Calculated properties

Task: estimate the Boltzmann equation in r²SCAN result for Ca2ZnSiTe in #194 (temperature: 300).
Answer: mean width of the phonons, as a share of their frequency, in r2SCAN at 300 K 1.1 % and share of the lattice thermal conductivity that is tunnelling between modes at 300 K by the Boltzmann equation in r2SCAN 2.33 %